1. V₂SnSrO₈ (No. 15): r2SCAN shifted to the HSE06 gap photon energy at which the direct absorption coefficient reaches 1 μm⁻¹ 5.10 eV, calculated absorption edge offset above E_g 0.25 eV, photon energy at which the direct absorption coefficient reaches 10 μm⁻¹ 5.24 eV, direct absorption coefficient at 589 nm 0.00 per μm, ideal solar cell efficiency for a 0.5 μm thick absorber with direct absorption only 0.0 %